DFT results

With r2SCAN, we obtain for an electron trapped by its own lattice distortion in BaZnBO3F (P-6) (remark: no self-trapped carrier was found) a self-trapping energy EST of 0.00 eV. With r2SCAN+rVV10 with HSE06 band edges, we obtain for monolayer h-BN on Mo(110) a ΦBn of 2.072 eV and a ΦBp of 3.549 eV. With r2SCAN, we obtain for D019 Co3W (spins ferromagnetic) a net magnetization of 0.33 Bohr magnetons per atom. With r2SCAN+rVV10, we obtain for CaAgHgBr5 (C2/c) an energy above hull (E_hull) of 89 meV/atom, an atomization energy per atom of 2.78 eV per atom, a ρ_calc of 4.56 g/cm3 and a formation energy with SOC of -1.080 eV per atom. With r2SCAN, we obtain for Cd2(AsO4)F (C2/c) an energy offset between the first and second valence bands of 0.02 eV. With r2SCAN, we obtain for RhTiSc (P4/nmm) a L* value of 80, a CIE 1976 a* coordinate of 0.00, a CIE b* of 11 and a CIE 1976 a,b chroma of 11. With r2SCAN+rVV10, we obtain for a-Zr0.85Ta0.09Si0.06Ox (remark: a learned potential made the glass; this method failed its lab check; its conductivities tend to be low) a thermal conductivity at 100 K from Allen-Feldman theory of 0.467 W m-1 K-1, a thermal conductivity at 150 K from Allen-Feldman theory of 0.672 W m-1 K-1, a thermal conductivity at 200 K from Allen-Feldman theory of 0.819 W m-1 K-1, a thermal conductivity at 250 K from Allen-Feldman theory of 0.922 W m-1 K-1, a thermal conductivity at 400 K from Allen-Feldman theory of 1.08 W m-1 K-1 and a thermal conductivity at 500 K from Allen-Feldman theory of 1.13 W m-1 K-1. With r2SCAN, we obtain for CoCu2SiS4 (Pmn2_1) an energy above hull (E_hull) of 0.0 meV/atom, an atomization energy per atom of 4.19 eV per atom and a ρ_calc of 4.04 g/cm3. When CoCu2SiS4 (tetragonal, I-42m) is measured, the density is 3.96 g/cm³ (calculated from X-ray cell). Calculations on indium phosphate (Pnma) (at 300 K) with r2SCAN yield a lattice component of thermal conductivity (κl) of 4.2 W m-1 K-1, an isotopically pure lattice thermal conductivity of 4.2 W m-1 K-1, a lattice thermal conductivity at a grain size of 100 nm of 2.9 W m-1 K-1, a lattice heat diffusivity of 1.9 mm²/s, an isochoric heat capacity Cv of 2.21 MJ/(m³ K) and an anharmonic phonon line width in % of frequency (heat-capacity-weighted average) of 2.6. With PET-MAD-S 1.6+D3(BJ) (machine-learned potential), we obtain for InGa4BAs6 (P3m1) a B0 of 71 GPa. Calculations on Au3Ir (Pm-3m) with r2SCAN yield a density of states within about 0.2 eV of the Fermi energy of 0.691 states/eV per atom, an average Fermi velocity of 3.981 10⁵ m/s, a Hill shear modulus of 16.68 GPa, an E_VRH of 48.65 GPa, an elastic modulus C11 of 203.2 GPa and an elastic modulus C12 of 192.9 GPa. With r2SCAN, we obtain for CuIrSc2 (P4/mmm) a ρλ figure of merit along the worst transport axis of 13.6 ×10⁻¹⁶ Ω m². With PET-OMat-S (machine-learned potential), we obtain for Mn12Si5 (R32) a volume of 11.7 Å^3/atom. With r2SCAN, we obtain for GaCr4GeN2 (P-6m2) a nearest-neighbour Cr–N distance of 2.02 Å, a nearest-neighbour Cr–Ge distance of 2.59 Å and a nearest-neighbour Cr–Ga distance of 2.67 Å. Calculations on the 57Fe Mössbauer parameters of NiFe (Fd-3m) with r2SCAN yield a Fe Mössbauer shift δ (w.r.t. alpha-Fe) of 0.03 mm/s, an iron quadrupole splitting Δ of 0.00 mm/s and a μ_spin in the Fe atomic sphere of 2.93 μ_B. With r2SCAN, we obtain for Zn5Ca (P6/mmm) a vibrational Helmholtz free energy at 50 K of 25 meV/atom, a vibrational Helmholtz free energy at 100 K of 20 meV/atom, a vibrational Helmholtz free energy at 200 K of -2 meV/atom, a vibrational Helmholtz free energy at 298 K of -36 meV/atom, a vibrational Helmholtz free energy at 600 K of -182 meV/atom and a vibrational Helmholtz free energy at 1000 K of -437 meV/atom.